Simulation summary

Calculations on CsRb₂VSe₄ (space group I4̄2m, No. 121) with r2SCAN+rVV10 shifted to the HSE06 gap yield a calculated onset above band gap of 0.04 eV, an onset of direct absorption at 10 per μm of 2.52 eV, a direct absorption at 589 nm of 0.00 per μm and an efficiency of an ideal solar cell 0.5 μm thick by direct absorption of 19.2 %.
Calculations on CaAgP (space group Pnma, No. 62) with r2SCAN shifted to the HSE06 gap yield a calculated onset above band gap of 0.53 eV, an onset of direct absorption at 10 per μm of 2.10 eV, a direct absorption at 589 nm of 10 per μm and an efficiency of an ideal solar cell 0.5 μm thick by direct absorption of 21.6 %.
With r2SCAN+rVV10 shifted to the HSE06 gap, we obtain for cadmium phosphorus triselenide (Cd₂P₂Se₆) (space group C2/m, No. 12) a calculated onset above band gap of 0.77 eV, an onset of direct absorption at 10 per μm of 3.20 eV, a direct absorption at 589 nm of 0.00 per μm and an efficiency of an ideal solar cell 0.5 μm thick by direct absorption of 5.5 %.
Calculations on RbAg₂HfF₈ (space group C2/m, No. 12) with r2SCAN shifted to the HSE06 gap yield a calculated onset above band gap of 0.00 eV, an onset of direct absorption at 10 per μm of 1.02 eV, a direct absorption at 589 nm of 0.091 per μm and an efficiency of an ideal solar cell 0.5 μm thick by direct absorption of 13.7 %.
With r2SCAN+U shifted to the HSE06 gap, we obtain for Ba₂CuMn(P₂O₇)₂ (space group P1, No. 1) a calculated onset above band gap of 0.02 eV, an onset of direct absorption at 10 per μm of 4.03 eV, a direct absorption at 589 nm of 0.00 per μm and an efficiency of an ideal solar cell 0.5 μm thick by direct absorption of 1.6 %.
With r2SCAN+rVV10 shifted to the HSE06 gap, we obtain for PuH2Br6 (space group C2/c) a calculated onset above band gap of 0.07 eV, an onset of direct absorption at 10 per μm of 2.13 eV, a direct absorption at 589 nm of 8.8 per μm and an efficiency of an ideal solar cell 0.5 μm thick by direct absorption of 27.9 %.
With r2SCAN+U shifted to the HSE06 gap, we obtain for CdNiPuO₆ (space group C2/c, No. 15) a calculated onset above band gap of 0.06 eV, an onset of direct absorption at 10 per μm of 2.68 eV, a direct absorption at 589 nm of 0.00 per μm and an efficiency of an ideal solar cell 0.5 μm thick by direct absorption of 12.3 %.
Calculations on CuMg₂IrO₆ (space group P1, No. 1) with r2SCAN shifted to the HSE06 gap yield a calculated onset above band gap of 0.15 eV, an onset of direct absorption at 10 per μm of 1.75 eV, a direct absorption at 589 nm of 67 per μm and an efficiency of an ideal solar cell 0.5 μm thick by direct absorption of 25.8 %.
Calculations on SrCa₂F₇ (space group Cm, No. 8) with r2SCAN shifted to the HSE06 gap yield a calculated onset above band gap of 0.04 eV, an onset of direct absorption at 10 per μm of 2.98 eV, a direct absorption at 589 nm of 0.00 per μm and an efficiency of an ideal solar cell 0.5 μm thick by direct absorption of 5.8 %.
Calculations on PdSe₆Br₂ (space group P1̄, No. 2) with r2SCAN+rVV10 shifted to the HSE06 gap yield a calculated onset above band gap of 0.38 eV, an onset of direct absorption at 10 per μm of 2.55 eV, a direct absorption at 589 nm of 3.3 per μm and an efficiency of an ideal solar cell 0.5 μm thick by direct absorption of 20.3 %.
With r2SCAN shifted to the HSE06 gap, we obtain for SrCuSeF (space group P4/nmm, No. 129) a calculated onset above band gap of 0.04 eV, an onset of direct absorption at 10 per μm of 3.49 eV, a direct absorption at 589 nm of 0.00 per μm and an efficiency of an ideal solar cell 0.5 μm thick by direct absorption of 11.1 %.
With r2SCAN+rVV10 shifted to the HSE06 gap, we obtain for Ba₆N₃ClF₂ (space group P3̄m1, No. 164) a calculated onset above band gap of 0.26 eV, an onset of direct absorption at 10 per μm of 2.96 eV, a direct absorption at 589 nm of 0.96 per μm and an efficiency of an ideal solar cell 0.5 μm thick by direct absorption of 19.7 %.
With r2SCAN shifted to the HSE06 gap, we obtain for Na4Pm3PuS8 (space group R-3m) (remark: 4f levels left out) a calculated onset above band gap of 0.29 eV, an onset of direct absorption at 10 per μm of 3.98 eV, a direct absorption at 589 nm of 0.00 per μm and an efficiency of an ideal solar cell 0.5 μm thick by direct absorption of 9.8 %.
Calculations on Sr₄Fe₃O₁₀ (space group P1̄, No. 2) with r2SCAN+U shifted to the HSE06 gap yield a calculated onset above band gap of 0.04 eV, an onset of direct absorption at 10 per μm of 1.02 eV, a direct absorption at 589 nm of 19 per μm and an efficiency of an ideal solar cell 0.5 μm thick by direct absorption of 27.3 %.
With r2SCAN shifted to the HSE06 gap, we obtain for Sr₂ZnMoN₄ (space group Pmmn, No. 59) a calculated onset above band gap of 0.18 eV, an onset of direct absorption at 10 per μm of 3.84 eV, a direct absorption at 589 nm of 0.00 per μm and an efficiency of an ideal solar cell 0.5 μm thick by direct absorption of 9.4 %.
Calculations on BiAsSe₃ (space group P2₁/m, No. 11) with r2SCAN+rVV10 shifted to the HSE06 gap yield a calculated onset above band gap of 0.36 eV, an onset of direct absorption at 10 per μm of 1.37 eV, a direct absorption at 589 nm of 27 per μm and an efficiency of an ideal solar cell 0.5 μm thick by direct absorption of 20.4 %.